Simulation summary

Stillinger-Weber (force field) run on Zn5SSe3Te (R3m) finished: volume = 23.5 Å³ per atom
PBEsol run on InAl5AsSb5 (P3m1) finished: hole mass (harmonic mean over directions) = 0.148 m_e, shear modulus (Hill average) = 28.65 GPa, Young's modulus (Hill average) = 73.07 GPa, elastic constant C11 = 97.85 GPa, elastic constant C12 = 35.36 GPa
r2SCAN run on Cu3AsS4(110) slab (I-42m), outermost layer Cu2S2, subsurface CuAsS2 finished: work function = 5.78 eV
r²SCAN+rVV10 run on Li2Pt(OH)6 (P-3) finished: electron effective mass = 1.50 electron masses
r²SCAN+rVV10 run on TlPaS3 (R-3) finished: elastic constant (C15) = 2.5 GPa
SevenNet-0 (machine-learned potential) run on La4GeAsSe2 (Imma), Imma order with 62% unlike pairs finished: formation energy = -1.65 eV per atom
HSE06 run on BaMnF6 (Fm-3m) finished: sizes of the largest moments within atomic spheres (Mn) = 2.53 μB
r2SCAN run on Ti2RhIr5 (Pbam) finished: absorption of a small sphere in water (400 to 700 nm) = 5.6 μm²/μm³, absorption of a small sphere in water (700 to 1350 nm) = 4.1 μm²/μm³
r2SCAN run on AgCu2PS4 (Pmn21) (remark: signs depend on the cell's orientation) finished: Pockels coefficient (r33) = 2.13 pm/V, Pockels coefficient (r23) = -1.91 pm/V, Pockels coefficient (r42) = -1.52 pm/V, Pockels coefficient (r13) = -1.10 pm/V, Pockels coefficient (r51) = -1.04 pm/V
r2SCAN run on AlAs (P42/mnm), -2.4% uniaxial strain along [110] finished: lowest optical phonon at the zone centre (negative if imaginary) = 18.16 cm⁻¹, mean lattice thermal conductivity at 300 K = 31.99 W/(m K), lattice thermal conductivity across the c axis at 300 K = 26.90 W/(m K), lattice thermal conductivity along the c axis at 300 K = 42.18 W/(m K), mean lattice thermal conductivity at 300 K with a single isotope of each element = 31.99 W/(m K); vs measured: unstrained AlAs (sphalerite, F-43m): thermal conductivity = 84 W/(m K) (300 K); unstrained AlAs (zincblende, F-43m): thermal conductivity = 91 W/(m K) (298 K), thermal conductivity = 0.8 W/(cm K)
r2SCAN run on TiRh5P (P4/mmm) finished: interband ε2 (3 eV) = 30, interband ε2 (5 eV) = 8.8
r²SCAN with HSE06 band edges run on amorphous ZrO2 covered by IrSn (remark: a learned potential made the glass; doubtful) finished: hole barrier = 3.579 eV
r2SCAN run on Hf3C2N (Immm), (011) surface, ending in half a plane of N over Hf finished: work function = 3.58 eV
r²SCAN+rVV10 run on Rb3PaSb3Se8 (R-3m) finished: magnetic moment = 0.07 μB per atom
r²SCAN with HSE06 band edges run on Bi3(TeO6)(BO3) (P63), Bi-site Sn, in the growth that favours it most finished: formation energy with Fermi level in mid gap = 1.55 eV
Boltzmann equation in r²SCAN run on Ac2Ge2O7 (P212121), temperature: 300 finished: mean lattice thermal conductivity in r2SCAN at 300 K = 1.15 W/(m K), lattice thermal conductivity in its worst direction at 300 K by the Boltzmann equation in r2SCAN = 1.09 W/(m K), ratio of the best direction's lattice thermal conductivity to the worst's at 300 K by the Boltzmann equation in r2SCAN = 1.16, mean width of the phonons, as a share of their frequency, at 300 K by the Boltzmann equation in r2SCAN = 4.09 %, share of the lattice thermal conductivity that is tunnelling between modes at 300 K by the Boltzmann equation in r2SCAN = 32.40 %